Computed values

Within r²SCAN+U+rVV10, rubidium potassium vanadium bromide (RbK2VBr6) [#146] is found to have a unit cell volume (hexagonal axes, 30 atoms) of 1046 Å³.

Within PBEsol, sodium oxide (Na2O) [#224] is found to have a unit cell volume (6 atoms) of 125.4 Å³.

Cu16CdBe7SnSi7Te32 [#111] was studied in HSEsol, where its unit cell volume equals 1603 Å³, its number of atoms in the cell equals 64 and its volume per atom equals 25.05 Å³.

Hg4Zn2SeS2Te3 [Pm] was studied in PBEsol, where its unit cell volume (Z = 1) equals 337.5 Å³.